| Compound | Symmetry | Method | Result |
|---|---|---|---|
| trigonal Se3 Te3 Ti1 Zr2 | P3m1, No. 156 | r²SCAN+rVV10 | unit-cell volume (9 atoms) 244.3 Å³; volume per atom 27.15 Å³ |
| orthorhombic Ge1 Sc2 Se1 Si2 Zr2 | Pmmn, No. 59 | r²SCAN | volume of the conventional unit cell (Z = 2) 309.4 Å³ |